Simulation summary

| compound | symmetry | system | functional | vacuum work function [eV] | measured |
|---|---|---|---|---|---|
| N1 Ta1(11-20) surface | P-6m2 | 5.8 Å thick | PBE | 4.38 | N1 Ta1 (phase not stated): work function = 4.3 eV (film, approximate, gate metal) |
| C8 Cs3(0001) surface | R-3m | same orientation, cut at a different position | r2SCAN+rVV10 | 1.94 | - |
| Ge2 Ir1 Ni1 Ti2(100) surface | Pmn2_1 | 5.8 Å thick | PBE | 4.49 | - |
| CaYSi2 | Pmn21 | (120) surface | r2SCAN | 3.52 | - |